When trigonal CoPaI6 (P-31m) is calculated with r2SCAN+U+rVV10, the total magnetization per formula unit is 0.00 μB.
When PbCu2O3 (Cmme) is calculated with r²SCAN, the total magnetization is 0.00 μB per formula unit.
When tetragonal RuCrIr6 (P4/mmm) is calculated with r²SCAN (remark: not the ground state), the magnetic moment per formula unit is 0.00 μB.
When tetragonal CaRuO3 (I4/mcm) is calculated with GGA-PBEsol, the total spin moment is 1.66 μB per formula unit.